Computed values

We ran DFT-r2SCAN on ReCo2Pt (I-4m2) and found that its net moment per formula unit is 0.00 μB. We ran DFT-PBE on Co2FeC (Pnma) (remark: another spin order may be lower) and found that its total spin moment per formula unit is 3.99 μB. When CoMn5Si6 (Immm) is calculated with HSE12s (remark: not the ground state), the total magnetic moment is 20.01 μB/formula unit. We ran r2SCAN+rVV10 on K2TeS2 (Cmc21) and found that its magnetic moment per formula unit is 0.00 μB. We ran r2SCAN+U on ZrSc11Fe2Cu10O25N (Pm) and found that its total spin moment is 0.00 μB per formula unit. When Cr4MnNiSe8 (F-43m) is calculated with mBEEF (remark: another spin order may be lower), the net moment is 18.38 μB/formula unit. We ran r2SCAN+rVV10 on SrGe2 (Pnma) and found that its total magnetic moment is 0.00 μB per formula unit. We ran r2SCAN+U on Cs3VMo2S6O24 (C2/m) and found that its net moment per formula unit is 0.00 μB. When AlScMgS4 (I-4) is calculated with DFT-PBE, the magnetic moment is 0.00 μB/formula unit. When Zn2MnAs2 (P-3m1) is calculated with DFT-r2SCAN, the magnetic moment is 0.00 μB per formula unit. We ran DFT-r2SCAN on ZnCoHf (P-62m) and found that its total spin moment per formula unit is 0.2 μB. When LiCuSn2 (P4/mmm) is calculated with DFT-PBEsol, the magnetic moment per formula unit is 0.00 μB. When rutile MoO2 (P4_2/mnm) is calculated with HSE12 (remark: doubtful: the cells may differ in a second way, such as a distortion that only some of them made, so their differences needn't come from the stated change), the magnetic moment is 2.00 μB/formula unit. When MnSbS2Br (C2/m) is calculated with r2SCAN+rVV10, the total magnetic moment per formula unit is 0.00 μB. We ran r2SCAN+rVV10 on TcKCl3 (C2/c) and found that its net magnetic moment is 0.00 μB per formula unit. When Fe4NbSc (F-43m) is calculated with DFT-PBEsol, the magnetic moment is 5.50 μB per formula unit.